Calculated properties

formula  symmetry  system  theory  remark  result
MnSn2O2Cl2  C2/m, no. 12  magnetic ordering: UUD  B3LYP  -  highest spin magnetic moment among all atomic sites 4.507 μB; relative total energy (ferromagnetic start = 0) -9.552 meV per Mn atom
InMnF3  P-1  Bi substituting for Mn, 1 in 6  r2SCAN  not the ground state  highest spin magnetic moment among all atomic sites 4.389 μB
AmO2  P42/mnm  -  AM05+U  -  highest spin magnetic moment among all atomic sites 5.365 μB
Ca2CrO3I  P4/nmm, no. 129  -  LDA+U  -  highest spin magnetic moment among all atomic sites 2.834 μB
Cr2GaN(11-20) slab  R3m, no. 160  d_slab = 8.5 Å  PBEsol  doubtful: differences from other cells or methods may come from unequal k-meshes, smearings or other settings  highest spin magnetic moment among all atomic sites 1.766 μB
NpSeO5  P21/m, no. 11  2D sheet, thickness of 2 layers  TM  -  highest spin magnetic moment among all atomic sites 1.103 μB
wolframite-type FeMoO4(001) slab  P2/c, no. 13  d_slab = 9.8 Å  HSE06  -  highest spin magnetic moment among all atomic sites 3.553 μB
CdNiC2O6  R-3, no. 148  -1% isotropic strain within the (0001) plane  sX-LDA  -  highest spin magnetic moment among all atomic sites 1.834 μB